Computed values

defect stannite ZnGa2Se4 (I-42m) by r²SCAN => convex hull distance ΔE_hull 8 meV/atom, cohesive energy Ec 3.23 eV per atom, mass per unit volume 5.14 g/cm³; vs measured: ZnGa2Se4 (tetragonal): density = 5.215 g/cm³ (calculated from X-ray cell)
K2SrV4O12 (P4/nbm) by r²SCAN => convex hull distance ΔE_hull 0.0 meV/atom, cohesive energy Ec 5.65 eV per atom, mass per unit volume 2.94 g/cm³
rhombohedral Cs2RbPu3F12 (R-3m) by r²SCAN => convex hull distance ΔE_hull 130 meV/atom, cohesive energy Ec 4.89 eV per atom, mass per unit volume 5.03 g/cm³, ΔEf with SOC -3.621 eV per atom
monoclinic AgInTeSe (Cc) by r2SCAN+rVV10 => convex hull distance ΔE_hull 7 meV/atom, cohesive energy Ec 3.16 eV per atom, mass per unit volume 5.86 g/cm³, ΔEf with SOC -0.401 eV per atom
K2CaSnS4 (I-42m) by r2SCAN+rVV10 => convex hull distance ΔE_hull 40 meV/atom, cohesive energy Ec 3.89 eV per atom, mass per unit volume 2.96 g/cm³, ΔEf with SOC -1.406 eV per atom
tetragonal RbNaZn2F6 (P4/mmm) by r²SCAN => convex hull distance ΔE_hull 38 meV/atom, cohesive energy Ec 3.76 eV per atom, mass per unit volume 4.44 g/cm³
orthorhombic K2GdF5 (Pnma) by r²SCAN => convex hull distance ΔE_hull 0.0 meV/atom, cohesive energy Ec 4.98 eV per atom, mass per unit volume 4.21 g/cm³
monoclinic Mn4Ta2O9 (Cc) by r2SCAN+U => convex hull distance ΔE_hull 15 meV/atom, mass per unit volume 6.89 g/cm³, ΔEf with SOC -2.602 eV per atom; vs measured: Mn4Ta2O9 (hexagonal, Mn4Nb2O9 type, P-3c1): density = 6.81 g/cm³ (X-ray density)
tetragonal FrK2VO4 (I-42m) by r2SCAN+U => convex hull distance ΔE_hull 17 meV/atom, mass per unit volume 4.22 g/cm³, ΔEf with SOC -2.269 eV per atom
Ba7As4O (C2/m) by r2SCAN+rVV10 => convex hull distance ΔE_hull 72 meV/atom, cohesive energy Ec 4.10 eV per atom, mass per unit volume 4.90 g/cm³
rhombohedral TiV2MoO6 (R3) by r2SCAN+U => convex hull distance ΔE_hull 12 meV/atom, mass per unit volume 5.28 g/cm³
monoclinic PoCl3F (C2/m) by r2SCAN+rVV10 => convex hull distance ΔE_hull 71 meV/atom, cohesive energy Ec 2.67 eV per atom, mass per unit volume 4.12 g/cm³, ΔEf with SOC -1.098 eV per atom
monoclinic Na3Ag3CuF8 (C2/m) by r²SCAN => convex hull distance ΔE_hull 30 meV/atom, cohesive energy Ec 3.52 eV per atom, mass per unit volume 4.80 g/cm³
Cs2RuCl5F (I4mm) by r2SCAN+rVV10 => convex hull distance ΔE_hull 11 meV/atom, cohesive energy Ec 3.52 eV per atom, mass per unit volume 3.69 g/cm³
monoclinic K2SeS3 (P21/c) by r2SCAN+rVV10 => convex hull distance ΔE_hull 50 meV/atom, cohesive energy Ec 3.07 eV per atom, mass per unit volume 2.29 g/cm³
rhombohedral AuScO2 (R-3m) by r²SCAN => convex hull distance ΔE_hull 18 meV/atom, cohesive energy Ec 5.71 eV per atom, mass per unit volume 8.24 g/cm³, ΔEf with SOC -2.422 eV per atom
monoclinic CH6N2OS (P21/c) by r2SCAN+rVV10 => convex hull distance ΔE_hull 33 meV/atom, cohesive energy Ec 3.87 eV per atom, mass per unit volume 1.53 g/cm³
monoclinic CsGaHP3O10 (C2) by r²SCAN => convex hull distance ΔE_hull 0.0 meV/atom, cohesive energy Ec 5.05 eV per atom, mass per unit volume 3.30 g/cm³; vs measured: CsGaHP3O10 (orthorhombic): density = 3.302 g/cm³ (calculated from X-ray cell)
Ac2PH2I (P-3m1) by r²SCAN => convex hull distance ΔE_hull 0.0 meV/atom, cohesive energy Ec 4.07 eV per atom, mass per unit volume 7.04 g/cm³, ΔEf with SOC -1.336 eV per atom
LiSbBr6 (C2/m) by r2SCAN+rVV10 => convex hull distance ΔE_hull 36 meV/atom, cohesive energy Ec 2.39 eV per atom, mass per unit volume 3.52 g/cm³, ΔEf with SOC -0.728 eV per atom
orthorhombic CsLiHgS2 (Cmme) by r2SCAN+rVV10 => convex hull distance ΔE_hull 0.0 meV/atom, cohesive energy Ec 2.93 eV per atom, mass per unit volume 4.99 g/cm³, ΔEf with SOC -1.081 eV per atom
cubic TiCoBeGa (F-43m) by r²SCAN => convex hull distance ΔE_hull 82 meV/atom, cohesive energy Ec 4.36 eV per atom, mass per unit volume 6.57 g/cm³
monoclinic LiGaBr4 (P21/c) by r2SCAN+rVV10 => convex hull distance ΔE_hull 0.0 meV/atom, cohesive energy Ec 2.99 eV per atom, mass per unit volume 3.93 g/cm³
Zn2TiF8 (C2/m) by r²SCAN => convex hull distance ΔE_hull 59 meV/atom, cohesive energy Ec 4.37 eV per atom, mass per unit volume 4.24 g/cm³
triclinic C6H18AsO6P3S6 (P-1) by r2SCAN+rVV10 => convex hull distance ΔE_hull 128 meV/atom, cohesive energy Ec 3.96 eV per atom, mass per unit volume 1.83 g/cm³
Ba3NF3 (P21/m) by r²SCAN => convex hull distance ΔE_hull 41 meV/atom, cohesive energy Ec 4.81 eV per atom, mass per unit volume 5.02 g/cm³
rhombohedral K4SnCl6 (R-3c) by r2SCAN+rVV10 => convex hull distance ΔE_hull 22 meV/atom, cohesive energy Ec 3.35 eV per atom, mass per unit volume 2.50 g/cm³, ΔEf with SOC -1.982 eV per atom
AgSbI (P-1) by r2SCAN+rVV10 => convex hull distance ΔE_hull 62 meV/atom, cohesive energy Ec 2.59 eV per atom, mass per unit volume 6.21 g/cm³, ΔEf with SOC -0.111 eV per atom
monoclinic C6H4BrHgNO2 (C2/c) by r2SCAN+rVV10 => convex hull distance ΔE_hull 246 meV/atom, cohesive energy Ec 4.83 eV per atom, mass per unit volume 3.65 g/cm³, ΔEf with SOC -0.278 eV per atom
NASICON-type Ti4Sn(PO4)6 by r²SCAN => convex hull distance ΔE_hull 0.0 meV/atom, cohesive energy Ec 5.85 eV per atom, mass per unit volume 3.21 g/cm³, ΔEf with SOC -2.692 eV per atom
LiCa2FeN2 (P42/mnm) by r²SCAN => convex hull distance ΔE_hull 1 meV/atom, cohesive energy Ec 4.09 eV per atom, mass per unit volume 3.01 g/cm³
monoclinic Cu2TeBr8 (C2/m) by r2SCAN+rVV10 => convex hull distance ΔE_hull 127 meV/atom, cohesive energy Ec 2.34 eV per atom, mass per unit volume 4.33 g/cm³, ΔEf with SOC -0.280 eV per atom